First-principles data

rammelsbergite (nickel diarsenide) (Pnnm) / PBE / volume of the unit cell (6 atoms): 100.1 Å³
LiCa2AsO (P4/mmm) / PBEsol / volume of the unit cell: 87.65 Å³ / number of atoms in the cell: 5